Crystal	Space group	Case	Theory	Remark	Result
trigonal BaAg₂MgV₂O₈	P3̄, no. 147	silicon on the vanadium site (Si_V)	r2SCAN with HSE06 band edges	further charges may be stable	ZPL (e⁻ capture at q = 0) 3.35 eV; lattice reorganization energy λ (e⁻ capture, initial q = 0) 0.85 eV; average vibrational quantum for electron capture by a centre of charge 0 48 meV; classical barrier for nonradiative electron capture in the 0 charge state 1.82 eV; luminescence band maximum for radiative capture of an electron by the defect with charge 0 2.49 eV; luminescence band width at 300 K for capture of an electron by the defect with charge 0 0.56 eV
trigonal Mg₂CdO₃	P3̄m1, no. 164	oxygen vacancy (V_O), crystallographic site 2d, x/a = 1/3, y/b = 2/3, z/c = 0.81	r2SCAN with HSE06 band edges	further charges may be stable	ZPL energy for hole capture by the +1 charge state 2.08 eV; structural relaxation energy after a defect of charge +1 captures a hole 0.80 eV; mean phonon energy ħω for hole capture at q = +1 48 meV; Huang–Rhys factor (lower bound) for hole capture in the +1 charge state 16.6; classical NMP hole-capture barrier (initial charge state +1) 0.51 eV; emission peak energy for radiative hole capture in charge state +1 1.28 eV
tetragonal Mg₂SnSiAs₄	I4̄, no. 82	magnesium vacancy (V_Mg), 2c position, (x, y, z) = (0, 0.5, 0.25)	r2SCAN+rVV10 with HSE06 band edges	further charges may be stable	ZPL (e⁻ capture at q = +2) 1.27 eV; lattice reorganization energy λ (e⁻ capture, initial q = +2) 0.34 eV; average vibrational quantum for electron capture by a centre of charge +2 16 meV; S (Huang–Rhys, lower bound) for e⁻ capture at q = +2 21.3; classical barrier for nonradiative electron capture in the +2 charge state 0.63 eV; luminescence band maximum for radiative capture of an electron by the defect with charge +2 0.93 eV
wurtzite-derived Mg₂SbN₃	-	antimony on the nitrogen site (Sb_N), 8b (0.16, 0.17, 0.39)	r2SCAN with HSE06 band edges	further charges may be stable	ZPL (e⁻ capture at q = +2) 1.47 eV; lattice reorganization energy λ (e⁻ capture, initial q = +2) 1.31 eV; average vibrational quantum for electron capture by a centre of charge +2 32 meV; S (Huang–Rhys, lower bound) for e⁻ capture at q = +2 41.0; classical barrier for nonradiative electron capture in the +2 charge state 0.00 eV
rhombohedral ScI₃	R3̄, no. 148	vanadium on the scandium site	r2SCAN+rVV10 with HSE06 band edges	-	ZPL (e⁻ capture at q = 0) 1.57 eV; lattice reorganization energy λ (e⁻ capture, initial q = 0) 0.28 eV; average vibrational quantum for electron capture by a centre of charge 0 20 meV; S (Huang–Rhys, lower bound) for e⁻ capture at q = 0 13.9; classical barrier for nonradiative electron capture in the 0 charge state 1.47 eV; luminescence band maximum for radiative capture of an electron by the defect with charge 0 1.29 eV
rhombohedral AgNO₃	R3c, no. 161	cobalt on the silver site (Co_Ag)	r2SCAN with HSE06 band edges	further charges may be stable	ZPL energy for hole capture by the 0 charge state 2.48 eV; structural relaxation energy after a defect of charge 0 captures a hole 0.44 eV; mean phonon energy ħω for hole capture at q = 0 92 meV; classical NMP hole-capture barrier (initial charge state 0) 2.36 eV; emission peak energy for radiative hole capture in charge state 0 2.04 eV; spectral width of the emission at T = 300 K (h⁺ capture, initial q = 0) 0.49 eV
orthorhombic Na₂LuMoO₄(PO₄)	Ibca, no. 73	molybdenum on the lutetium site (Mo_Lu)	r2SCAN with HSE06 band edges	-	ZPL (e⁻ capture at q = +2) 3.32 eV; lattice reorganization energy λ (e⁻ capture, initial q = +2) 1.40 eV; average vibrational quantum for electron capture by a centre of charge +2 71 meV; S (Huang–Rhys, lower bound) for e⁻ capture at q = +2 19.7; classical barrier for nonradiative electron capture in the +2 charge state 0.66 eV; luminescence band maximum for radiative capture of an electron by the defect with charge +2 1.92 eV
rhombohedral LiSbF₆	R3̄, no. 148	silicon on the antimony site (Si_Sb)	r2SCAN with HSE06 band edges	-	ZPL (e⁻ capture at q = 0) 3.49 eV; lattice reorganization energy λ (e⁻ capture, initial q = 0) 2.70 eV; average vibrational quantum for electron capture by a centre of charge 0 64 meV; S (Huang–Rhys, lower bound) for e⁻ capture at q = 0 42.0; classical barrier for nonradiative electron capture in the 0 charge state 0.06 eV
wurtzite ZnO	P6₃mc, no. 186	zinc vacancy (V_Zn)	HSE06	-	ZPL (e⁻ capture at q = -1) 1.47 eV; lattice reorganization energy λ (e⁻ capture, initial q = -1) 0.56 eV; average vibrational quantum for electron capture by a centre of charge -1 50 meV; S (Huang–Rhys, lower bound) for e⁻ capture at q = -1 11.0; classical barrier for nonradiative electron capture in the -1 charge state 0.38 eV; luminescence band maximum for radiative capture of an electron by the defect with charge -1 0.92 eV
α-AlF3	R-3c	Al vacancy	r2SCAN with HSE06 band edges	-	ZPL (e⁻ capture at q = -2) 3.99 eV; lattice reorganization energy λ (e⁻ capture, initial q = -2) 2.17 eV; average vibrational quantum for electron capture by a centre of charge -2 65 meV; S (Huang–Rhys, lower bound) for e⁻ capture at q = -2 33.4; classical barrier for nonradiative electron capture in the -2 charge state 0.38 eV; luminescence band maximum for radiative capture of an electron by the defect with charge -2 1.82 eV
perovskite CaZrS3	Pnma	Ni on Zr's site	r2SCAN with HSE06 band edges	further charges may be stable	ZPL (e⁻ capture at q = -1) 1.47 eV; lattice reorganization energy λ (e⁻ capture, initial q = -1) 0.43 eV; average vibrational quantum for electron capture by a centre of charge -1 36 meV; S (Huang–Rhys, lower bound) for e⁻ capture at q = -1 12.0; classical barrier for nonradiative electron capture in the -1 charge state 0.62 eV; luminescence band maximum for radiative capture of an electron by the defect with charge -1 1.04 eV
orthorhombic Sr₂ScGaO₅	-	gallium on the scandium site (Ga_Sc)	r2SCAN with HSE06 band edges	-	ZPL (e⁻ capture at q = +1) 3.89 eV; lattice reorganization energy λ (e⁻ capture, initial q = +1) 1.25 eV; average vibrational quantum for electron capture by a centre of charge +1 55 meV; S (Huang–Rhys, lower bound) for e⁻ capture at q = +1 22.6; classical barrier for nonradiative electron capture in the +1 charge state 1.39 eV; luminescence band maximum for radiative capture of an electron by the defect with charge +1 2.64 eV